Calculated properties

1. Pnma CaTiO3(010) on Pm-3m SrTiO3(100): r2SCAN+rVV10 work of separation W_sep 2.86 J m⁻², shortest interatomic distance across the interface 1.92 Å, interface dipole -2.15 eV
2. Co (Pm-3n): PET-OMat-S (machine-learned potential) minimum optical phonon frequency ω_min at the Γ point (imaginary modes negative) 114.4 cm-1
3. GaCuCl4 (P-42c): r2SCAN (remark: signs depend on the cell's orientation) r41 (ionic) -3.42 pm/V, r63 (ionic) -1.87 pm/V
4. Cr2PtBiO8 (Cmmm): HSE06 largest unsigned sphere-projected magnetic moment among chromium sites 2.36 μB, largest unsigned sphere-projected magnetic moment among oxygen sites 0.23 μB, largest unsigned sphere-projected magnetic moment among platinum sites 0.17 μB